Computed values

1. CsSb2O4(PO4) in C2/m, monoclinic: r2SCAN meta-GGA mh* (∥ b) 3.5 m_0, hole eff. mass (2° from a) 21 m_0